{"formula": "La₄BBr₅", "sg": "#12", "xc": "r2SCAN+rVV10", "E above hull [meV/atom]": 25, "cohesive energy of the solid [eV per atom]": 4.73, "DOS at the Fermi level [per eV per atom]": 0.49, "unrenormalised electronic heat capacity coefficient [mJ/(mol K²)]": 11.7, "density [g/cm3]": 5.05}